Simulation summary

Task: estimate the HSE06 result for BaScF6 (R-3m).
Answer: calculated energy gap for one spin direction 9.82 eV

Q: What does HSE06 give for β-BBO (BaB₂O₄)?
A: The calculated E_g^dir is 6.68 eV and the calculated E_g^SOC is 6.61 eV.
Experimentally, BaB2O4 (R3c) has a band gap of 6.2 eV (direct).